{"formula": "Ag3Bi7S12", "sg": "No. 12", "xc": "r²SCAN", "elastic constant C11 [GPa]": 55.5, "elastic constant C12 [GPa]": 29.0, "elastic constant C13 [GPa]": 38.6, "elastic constant C22 [GPa]": 85.3, "elastic constant C23 [GPa]": 29.0, "elastic constant C33 [GPa]": 86.2}
{"formula": "HoPtSn", "sg": "No. 189", "xc": "r²SCAN", "elastic constant C11 [GPa]": 208, "elastic constant C12 [GPa]": 79.9, "elastic constant C13 [GPa]": 90.9, "elastic constant C33 [GPa]": 169, "elastic constant C44 [GPa]": 68.4}